First-principles data

| formula | space group | case | method | result |
|---|---|---|---|---|
| Na6PdAu2 | R-3m | - | DFT (r2SCAN) | resistivity–mean free path product along the worst axis 30.6 ×10⁻¹⁶ Ω m² |
| Cs6ZnFeO5 | Cm | - | hybrid DFT (HSE06) | maximum absolute local magnetic moment on Fe (atomic-sphere integration) 3.27 Bohr magnetons; maximum absolute local magnetic moment on O (atomic-sphere integration) 0.14 Bohr magnetons |
| Rb2SrCr2O8 | R-3m | (01-12) facet, top layer O, then Rb | DFT (r2SCAN) | surface relaxation Δz of the outer O atoms (relative to the slab center, outward positive) -0.01 Å |
| FePbO3 | R-3 | two-dimensional crystal, 1-layer | r2SCAN+rVV10 | cleaving energy 0.30 J m-2 |
| Ca8IrSn2 | C2/m | - | DFT (r2SCAN) | resistivity–mean free path product along the worst axis 87.0 ×10⁻¹⁶ Ω m² |
| K2Cu3P4O12F4 | P2_1/c | temperature: 300 K | DFT (r2SCAN) | 100 × F_cubic/F_harmonic at classical thermal displacements 15 |
| Ca4Zn3Sn | R-3m | - | DFT (r2SCAN) | density of states at the Fermi energy 0.61 per eV per atom |
| CaMg2Te3 | Immm | - | MS-B86bl | harmonic average of the effective mass of holes over crystal directions 0.352 m_0 |
| SnAsSe3 | - | sheet, two layers, turned 180°, Se over Se | r2SCAN+D3(BJ) | E_vac − E_F 5.15 eV |
| CaLa2MoO6 | P2_1/c | - | r2SCAN+U | principal component of the electric field gradient at the calcium site -1.88 ×10²¹ V/m²; (V_xx − V_yy)/V_zz at the Ca site 0.34; absolute value of eQV_zz/h at the calcium nucleus 1.86 MHz; position of the highest-frequency peak in the calcium NQR spectrum 0.394 MHz; principal component of the electric field gradient at the lanthanum site -12.9 ×10²¹ V/m²; (V_xx − V_yy)/V_zz at the La site 0.33 |
| ordered Sc2Ga0.5Al0.5N | P-6m2 | (11-20) facet, 8.0 Å thick layer | DFT (LDA) | near-Fermi-level density of states (DOS, window half-width ≈ 0.2 eV) 0.680 states/eV per atom |
| BaSrBiInO6 | P42/nnm | - | hybrid DFT (HSE06) | theoretical minimum direct energy gap 1.70 eV; theoretical band-gap energy (incl. SOC) 1.70 eV; theoretical lowest direct energy gap with spin–orbit effects 1.70 eV |
| La2ZnGa10 | I4/mmm | - | DFT (r2SCAN) | n(Ga 4s) per atom summed over filled states 1.1; gallium 4s band centre (filled states only, Fermi level at zero) -6.94 eV; n(Ga 4p) per atom summed over filled states 2.1; gallium 4p band centre (filled states only, Fermi level at zero) -3.85 eV |
| YScPd2Ga2 | P-3m1 | - | DFT-PBEsol | near-Fermi-level density of states (DOS, window half-width ≈ 0.2 eV) 0.555 states/eV per atom |
| CdBe6S7 | R3m | - | SevenNet-0 (machine-learned potential) | softest optical mode frequency at q = 0 (negative if unstable) 39.18 cm-1 |
| YIrBN | P4/nmm | - | DFT (r2SCAN) | principal component of the electric field gradient at the yttrium site -12.6 ×10²¹ V/m²; (V_xx − V_yy)/V_zz at the Y site 0.00; (V_xx − V_yy)/V_zz at the B site 0.00 |
| B2 RhAl | Pm-3m | - | r2SCAN-L | near-Fermi-level density of states (DOS, window half-width ≈ 0.4 eV) 0.340 states/eV per atom |
| C9H6BrClO | P2_1/c | - | r2SCAN+rVV10 | electron effective mass m_n* (density of states) 3.0 m_0; CB effective density of states at 300 K 1.3e+20 cm^-3; energy of the next conduction band above the lowest one 0.00 eV; effective hole mass 8.6 m_0; density of states effective mass of holes 9.4 m_0; effective density of states in the valence band at 300 K 7.3e+20 cm^-3 |
| ZrAuAl2 | Cmcm | - | DFT (r2SCAN) | real permittivity ε′ at 633 nm 1.8; Im(ε) at 633 nm 21 |
| LuMnO3 | P63cm | - | vdW-DF2 | K_0 151 GPa |
| ScZrPt2 | Cmcm | - | DFT (r2SCAN) | absolute value of eQV_zz/h at the zirconium nucleus 5.75 MHz; position of the highest-frequency peak in the zirconium NQR spectrum 1.54 MHz |
| YAgO2 | P6_3/mmc | - | DFT-PBEsol | V/N 16.2 Å3/atom |
| MnFeB2 | Amm2 | - | DFT (r2SCAN) | root-mean-square displacement of Mn along one axis at 0 K 0.035 Å; root-mean-square displacement of Fe along one axis at 0 K 0.036 Å; root-mean-square displacement of B along one axis at 0 K 0.054 Å |
| pyrite-type FeF2 | - | - | hybrid DFT (HSE06) | theoretical minimum direct energy gap 3.76 eV |
| Ba2Mo2F11 | P3_2 | - | hybrid DFT (HSE06) | theoretical minimum direct energy gap 1.63 eV |
| NaBaTi2O6 | P4/mmm | - | DFT-PBEsol | near-Fermi-level density of states (DOS, window half-width ≈ 0.2 eV) 0.506 states/eV per atom; Voigt–Reuss–Hill shear modulus 99.11 GPa; modulus of elasticity (Hill average) 248.7 GPa; c11 299.9 GPa; c12 118.2 GPa; c13 90.96 GPa |
| AlSnSe3 | P-31m | - | HSE06+D3(BJ) | theoretical energy gap 0.99 eV |
| Sr4CrTaO8 | Cmmm | - | r2SCAN+U | shear modulus 81.0 GPa; E-modulus 203 GPa; Poisson coefficient 0.25; mass density 6.07 g/cm³; bulk modulus under hydrostatic loading 137 GPa; elastic anisotropy index Aᵁ 0.15 |
| LaPd2As2 | I4/mmm | - | vdW-DF2 | V/N 22.2 Å3/atom |
| Ba3Sc2O7 | I4/mmm | - | DFT (r2SCAN) | mass density 5.39 g/cm³; decomposition energy ΔE_d (compound minus competing phases) 81 meV/atom; cohesion energy 5.86 eV per atom; total DOS at the Fermi energy 0.63 per eV per atom |
| ordered Mg0.5Zn0.5VO3 | Cm | - | r2SCAN+U | θ_CW 27 K |
| Mg2V3O8 | C2/m | - | WC | net magnetic moment μ 0.08 μ_B/atom |